According to MACE-MPA-0 (machine-learned potential), YBiO2Te [I4mm, tetragonal] has a unit cell volume of 202.2 Å³, a number of formula units Z of 2 and a volume per atom of 20.22 Å³. According to GFN1-xTB (tight binding), SiGe3 [R3m, rhombohedral] has a unit cell volume (hexagonal axes) of 284.8 Å³, a number of formula units Z of 3 and a volume per atom of 23.73 Å³. At the r2SCAN meta-GGA level, Zr4SiC2N3 [P3m1, trigonal] shows a unit cell volume of 120.6 Å³ and a number of formula units Z of 1. According to r2SCAN+rVV10, CdAl4P4Se [R3m] has a unit cell volume (hexagonal axes, Z = 3) of 650.4 Å³ and a volume per atom of 21.68 Å³.